Crystal & Symmetry & Case & Method & Cubic forces at classical thermal displacements percent of harmonic & Four phonon percent of heat carrying phonons scattering & Tunnelling percent of conductivity \\
\hline
Sn3Ca9N2 & P-3m1 & at 300 K & DFT-r2SCAN & 16 & 9 & 7 \\
SrZnO2 (strontium zinc oxide) & R-3m & at 600 K & DFT-r2SCAN & 28 & 23 & 4 \\
PbRb4O4 & P-1 & at 300 K & DFT-r2SCAN & 25 & 15 & 33 \\
FeGa3 (iron trigallide) & P4_2/mnm & at 300 K & DFT-r2SCAN & 14 & 7 & 4 \\
TiRb2TeO6 & R3 & at 300 K & DFT-r2SCAN & 14 & 8 & 7 \\
FeCl3 (ferric chloride) & P312 & at 600 K & r2SCAN+U+rVV10 & 26 & 15 & 18 \\
CrMnCoO4 & P4_122 & at 600 K & r2SCAN+U & 22 & 5 & 11 \\
Pt4Zr3Sb4 & I-42m & at 600 K & DFT-r2SCAN & 20 & 6 & 4 \\
IrSc6O12 & R-3 & at 300 K & DFT-r2SCAN & 15 & 15 & 12 \\
ZnCu2GeTe4 & I-42m & at 300 K & r2SCAN+rVV10 & 21 & 17 & 1 \\
beta-gallium oxide & C2/m & at 300 K & DFT-r2SCAN & 14 & 5 & 2 \\
Sc4Y3LaO12 & Pm & at 600 K & DFT-r2SCAN & 19 & 23 & 45 \\